First-principles data

tetragonal Ti5In in No. 123 by N12 → ΔHf -0.06 eV/atom
tetragonal InAlTe2 in No. 140 by r2SCAN+rVV10 → crystallographic density Dx 5.44 g/cm³
Cr2Co4P3 in Pnma by r2SCAN → maximum magnetic moment on an individual atom 2.73 μ_B, magnetic energy difference ΔE = E_other − EFM (lowest-energy other order) -30 meV per magnetic atom
orthorhombic ScZr2NiCu2Al3 in No. 38 by r2SCAN → lightness (L*) 77, redness (a*) 1, color parameter b* 0.00, chroma in the CIE L*a*b* colour space 1
rhombohedral AlGeTe in No. 166, negative charge carriers (e⁻) by HSE06+SOC → absolute Seebeck coefficient S(T = 900 K) at doping level N = 1e+18 cm⁻³ -602 uV/K, absolute Seebeck coefficient S(T = 900 K) at doping level N = 1e+19 cm⁻³ -409 uV/K, absolute Seebeck coefficient S(T = 900 K) at doping level N = 1e+20 cm⁻³ -237 uV/K, absolute Seebeck coefficient S(T = 900 K) at doping level N = 1e+21 cm⁻³ -106 uV/K
tetragonal cadmium telluromolybdate (CdMoTeO6) in No. 113, negative charge carriers (e⁻) by HSE06+SOC → maximum S²σ/τ at 300 K 26 ×10¹⁰ W/(m K² s), maximum S²σ/τ at 600 K 48 ×10¹⁰ W/(m K² s), maximum S²σ/τ at 900 K 60 ×10¹⁰ W/(m K² s)
monoclinic calcium hypophosphite (Ca(H2PO2)2) in No. 15 by r2SCAN+rVV10 → shortest H–P bond length 1.41 Å, shortest P–O bond length 1.50 Å, shortest Ca–O bond length 2.27 Å
tetragonal Hf2Mn2Al in No. 127 by r2SCAN+SOC → magnetocrystalline anisotropy energy per unit volume 1.50 MJ/m³, anisotropy energy E_ani 0.41 meV per magnetic atom, μ₀H_K 5.4 T, magnetic hardness parameter 1.95, theoretical maximum energy product 98 kJ/m³, spin part of the magnetisation 0.70 T
SrSiS3 in C2/m by r2SCAN → bulk modulus B0 37 GPa
Rb2PtCl6 in Fm-3m, Sr on Rb's site, in the growth that favours it most by r2SCAN+rVV10 with HSE06 band edges (remark: further charges may be stable) → E_f(q = +1, EF = E_VBM) -1.30 eV, E_f(q = 0, EF = E_VBM) 0.80 eV
cubic molybdenum(VI) oxide (MoO3) in No. 197 by r2SCAN+U → ν of the most intense IR absorption 731 1/cm, IR intensity of the strongest mode 5988 km/mol per formula unit, volume-normalised total infrared band strength 143.89 km/mol per Å³, strongest IR peak intensity normalized to the sum of all IR intensities 78 %, highest Γ-point phonon frequency without LO–TO splitting 1005 1/cm [lab value: MoO3 (Pnma): highest zone-centre phonon 1000 cm⁻¹ (298 K, b_u Mo-O1 stretch, infrared spectroscopy)]
GaAl4P4As in R3m, +2.4% shear strain between [0001] and [11-20] by LDA → mh* (harmonic average over directions) 0.311 mₑ
trigonal BaMgAg2In2 in No. 164 by r2SCAN → Re εr at 633 nm wavelength -4.7, imaginary dielectric function ε2(633 nm) 15
tetragonal FeSi5 in No. 140 by HSE12 → theoretical energy band gap 0.00 eV
orthorhombic Fe8InGaAl6 in No. 69, spin-paired calculation by PBEsol → DOS near EF (about ±0.4 eV) 1.430 states/eV per atom, relative energy vs. the run started from ferromagnetic order 38.42 meV per Fe atom
trigonal BaMg2Bi2 in No. 164, Al at the Mg position (Al_Mg), at the chemical potential limit most favorable to the defect by r2SCAN+rVV10 with HSE06 band edges → E_f(q = +1, EF = E_VBM) -0.07 eV, E_f(q = 0, EF = E_VBM) 1.04 eV
monoclinic SrPd2Sn3 in No. 12 by r2SCAN → Sr 4d projected DOS at the Fermi level (states/eV per Sr atom) 0.30, Pd 4d projected DOS at the Fermi level (states/eV per Pd atom) 0.18, Sn 5s projected DOS at the Fermi level (states/eV per Sn atom) 0.068, Sn 5p projected DOS at the Fermi level (states/eV per Sn atom) 0.32
tetragonal Mg3Au5 in No. 123 by r2SCAN → ωp 7.24 eV, r.m.s. Fermi speed 11.5 ×10⁵ m/s, ρλ 11.1 ×10⁻¹⁶ Ω m², minimum plasma frequency 7.24 eV, maximum plasma frequency 7.25 eV, ρλ product along the best axis 11.0 ×10⁻¹⁶ Ω m²
Hg4SSeTe2 in C2 by PET-OMat-S+D3(BJ) (machine-learned potential) → volume 31.2 Å^3/atom
rhombohedral HfV2C2 in No. 166 by PET-OMAD-S (machine-learned potential) (remark: without LO-TO splitting) → highest phonon wavenumber at q = 0 (without LO–TO splitting) 635 1/cm
NiCu in P-6m2, on the lattice of PdCu by HSE03 → DOS near EF (about ±0.2 eV) 0.462 states/eV per atom, spin polarisation of the electronic states near the Fermi level -47.22 %, maximum spin magnetic moment on a single atom 0.793 μ_B
trigonal MgCd3Se3Te in No. 156, As at the Se position (As_Se) (site 3 of 3), 1/12 substitution by r2SCAN → substitutional energy 2.06 eV
tetragonal Ti4Pd5Ag in No. 123 by r2SCAN → shortest Ti–Pd bond length 2.69 Å, dNN(Ag–Ag) 2.85 Å
CrNiAs in Pnma by r2SCAN → ωp 2.06 eV, r.m.s. Fermi speed 3.37 ×10⁵ m/s, ρλ 41.5 ×10⁻¹⁶ Ω m², minimum plasma frequency 1.85 eV, maximum plasma frequency 2.27 eV, ρλ product along the best axis 34.4 ×10⁻¹⁶ Ω m²